| Formula | Space group | Method | Remark | Net moment per formula unit [μB] |
|---|---|---|---|---|
| YNi4In6 | I-42m, #121 | r2SCAN | - | 0.00 |
| Zn15Ni13Co2O30(OH)2 | Cm, #8 | r2SCAN+U | - | 2.00 |
| VPtS3Se | Pm | r2SCAN+rVV10 | another spin order may be lower | 1.00 |
| Ni2AsO5 | I41/amd | r2SCAN | another spin order may be lower | 3.00 |
| TaSi2P4 | R3m, #160 | r2SCAN+D4 | - | 0.00 |
| KNbF6 | Fm-3m, #225 | r2SCAN | - | 0.00 |
| Al2IrO5 | C2/c, #15 | r2SCAN | the magnetic order is undecided | 0.11 |
| pyrochlore Pt2In2O7 | - | r2SCAN | - | 0.00 |
| Nb5Si3B | P63/mcm, #193 | r2SCAN | - | 0.00 |
| Tb3ONSe2 | C2/m, #12 | r2SCAN | 4f moments left out | 0.00 |
| Ca3Pt2 | R-3, #148 | r2SCAN | - | 0.00 |
| InAlN2 | Pna21 | r2SCANh | - | 0.00 |